First-principles data

r2SCAN with HSE06 band edges run on LaSi contact to Si(100), with B segregated at the interface (remark: this method failed its lab check) finished: electron barrier = 0.33 eV, hole barrier = 0.79 eV
r2SCAN+rVV10 with HSE06 band edges run on fluorite-type CeO2(111)–La(001) interface finished: electron barrier = 0.59 eV
r2SCAN+rVV10 with HSE06 band edges run on Fd-3m YRh2(100) on P42/nmc ZrO2(001) (remark: this method failed a lab check: a barrier's change between two metals on one substrate) finished: electron barrier = 1.25 eV, hole barrier = 4.45 eV
r2SCAN with HSE06 band edges run on RhGe contact to InAlP2(001) (remark: this method failed a lab check: a barrier's change between two contacts on one III–V crystal; this method failed a lab check: a barrier's change between two nitrides or other such compounds on Si or Ge) finished: electron barrier = 1.18 eV, hole barrier = 1.05 eV
r2SCAN with HSE06 band edges run on ScIr2 on GaN(000-1) (remark: this method failed its lab check) finished: electron barrier = -0.69 eV, hole barrier = 3.84 eV
r2SCAN with HSE06 band edges run on ZrRu2 on InAs(001) (remark: this method failed its lab check) finished: electron barrier = -0.62 eV, hole barrier = 0.87 eV
r2SCAN with HSE06 band edges run on Mg3La on AlN(10-10) (remark: this method failed its lab check) finished: electron barrier = 2.47 eV, hole barrier = 3.14 eV
r2SCAN+rVV10 with HSE06 band edges run on Fm-3m Ir2P(111) on P63/mmc WSe2(0001) (remark: this method failed a lab check: a barrier's change between two metals on one substrate) finished: electron barrier = 0.69 eV, hole barrier = 0.72 eV
r2SCAN+rVV10 with HSE06 band edges run on Cu(111) on BaO-ended BaTiO3(001) (cubic perovskite structure) finished: electron barrier = 2.43 eV
r2SCAN+rVV10 with HSE06 band edges run on monolayer phosphorene on Zr(10-10) (remark: the sheet didn't stay whole; this method failed a lab check: a barrier's change between two contacts, against spectra) finished: electron barrier = 0.95 eV, hole barrier = 0.567 eV
r2SCAN with HSE06 band edges run on ZrB12 on 4H-SiC(0001) (remark: this method failed its lab check) finished: electron barrier = 0.63 eV, hole barrier = 2.50 eV
r2SCAN+rVV10 with HSE06 band edges run on NbB(001) on a HfSiO4(101) substrate (remark: this method failed a lab check: a barrier's change between two metals on one substrate) finished: electron barrier = 3.20 eV, hole barrier = 4.09 eV
r2SCAN+rVV10 with HSE06 band edges run on tetragonal MoO2(101) on a CaNb2O4(010) substrate (remark: this method failed a lab check: a barrier's change between two metals on one substrate) finished: electron barrier = 2.04 eV, hole barrier = 0.0533 eV
r2SCAN+rVV10 with HSE06 band edges run on monolayer WS2 on In(001) (remark: this method failed a lab check: a barrier's change between two contacts, against spectra) finished: electron barrier = 0.492 eV, hole barrier = 1.57 eV
r2SCAN+rVV10 with HSE06 band edges run on Fe4N(110) on a La2Hf2O7(110) substrate (remark: this method failed a lab check: a barrier's change between two metals on one substrate) finished: electron barrier = 1.76 eV, hole barrier = 4.15 eV
r2SCAN+rVV10 with HSE06 band edges run on Fm-3m PtIn2(110) on F-43m AlSb(110) (remark: this method failed a lab check: a barrier's change between two metals on one substrate) finished: electron barrier = 0.999 eV, hole barrier = 0.555 eV